Computed values

Cs₆NiSi₂S₈ [P1̄, no. 2]
functional: r2SCAN+rVV10
DOS-weighted average of E − E_VBM over occupied S 3p states: -2.43 eV

Ba2NbOS3 [Immm]
functional: HSE06
theoretical Eg (direct): 0.50 eV

Ba₂TiO₄ [P2₁/c, no. 14], point defect Baᵢ
functional: r2SCAN with HSE06 band edges
remark: further charges may be stable
zero-phonon line for hole capture in charge state +1: 4.20 eV
E_rel (h⁺ capture at q = +1): 1.03 eV
average phonon energy for hole capture in charge state +1: 63 meV
lower limit of the Huang-Rhys parameter for hole capture at q = +1: 16.4
ΔEb (classical, nonradiative hole capture, q = +1): 2.45 eV
luminescence band maximum for radiative capture of a hole by the defect with charge +1: 3.17 eV

KOH [Cmc21]
functional: r2SCAN shifted to the HSE06 gap
na(589 nm): 1.53
real part of the refractive index for E ∥ b at 589 nm: 1.56
refractive index at 589 nm for light polarized along c: 1.55
experiment: KOH (P21/m): refractive index = 1.486 (at 589 nm, least principal value), refractive index = 1.497 (at 589 nm, greatest principal value)

Sr2Pd4Ga3Al [P-4m2]
functional: r2SCAN
single-crystal elastic constant C11: 120 GPa
single-crystal elastic constant C12: 58.6 GPa
single-crystal elastic constant C13: 80.6 GPa
single-crystal elastic constant C33: 104 GPa
single-crystal elastic constant C44: 32.5 GPa
single-crystal elastic constant C66: 10.4 GPa

AgFeF₅ [C2/c, no. 15]
functional: r2SCAN+U
silver 4d occupation number per atom: 9.3
DOS-weighted average of E − E_VBM over occupied Ag 4d states: -1.98 eV
iron 3d occupation number per atom: 5.5
DOS-weighted average of E − E_VBM over occupied Fe 3d states: -5.65 eV
fluorine 2p occupation number per atom: 5.7
DOS-weighted average of E − E_VBM over occupied F 2p states: -2.86 eV

Tm₂Be₂O₅ [P1̄, no. 2]
functional: HSE06
remark: 4f levels left out
theoretical energy gap: 5.7 eV

In₂TeS [Pmn2₁, no. 31]
functional: AM05
remark: doubtful: it includes the strain energy of another functional's geometry
formation enthalpy: -0.3 eV per atom

Pt2NiAgAl6 [P3m1], (11-20) surface, 4.2 Å film
functional: SOGGA
electron work function: 4.6 eV

ZnCrP₂O₇ [P1̄, no. 2]
functional: r2SCAN+U
single-crystal elastic constant C24: -6.7 GPa
single-crystal elastic constant C25: 22.8 GPa
single-crystal elastic constant C26: 11.3 GPa
single-crystal elastic constant C34: -11.3 GPa
single-crystal elastic constant C35: 26.8 GPa
single-crystal elastic constant C36: -11.6 GPa

LiGdS2 [R-3m]
functional: r2SCAN
NN Li–S separation: 2.75 angstrom
NN Gd–S separation: 2.76 angstrom

rocksalt CaS, point defect N(S)
functional: r2SCAN with HSE06 band edges
remark: further charges may be stable
no-phonon line energy for electron trapping by the defect in charge state 0: 2.01 eV
Franck-Condon shift dFC for capture of an electron by a center of charge 0: 0.76 eV
average phonon energy for electron capture in charge state 0: 29 meV
HR factor S, lower limit (e⁻ capture, charge state 0): 26.1
classical NMP barrier (e⁻ capture, initial charge state 0): 0.51 eV
luminescence band maximum for radiative capture of an electron by the defect with charge 0: 1.24 eV

La₂Ir₃ZnGa₄ [P4̄m2, no. 115]
functional: r2SCAN
NN Ir–Ga separation: 2.53 angstrom
NN Zn–Ga separation: 2.53 angstrom
NN La–Ir separation: 3.22 angstrom

BeZn4SeTe4 [R3m]
functional: r2SCAN
lowest zone-centre optic mode frequency (negative when imaginary): 33.09 1/cm
in-plane (⊥ c) lattice thermal conductivity at room temperature: 12.11 W/mK

MnCu₈Zn₂ [P1̄, no. 2]
functional: r2SCAN
logarithmic volume derivative of the magnetic moment: 0.36
B: 142 GPa

Zr₃MoAu₂ [P4/mmm, no. 123]
functional: PBEsol
lowest zone-centre optic mode frequency (negative when imaginary): 51.17 1/cm
basal-plane resistivity due to electron-phonon scattering at room temperature: 50.79 μΩ cm
c-axis ρe-ph at room temperature: 70.62 μΩ cm
electron-phonon coupling parameter: 0.854
mean free path of electrons at room temperature: 2.403 nm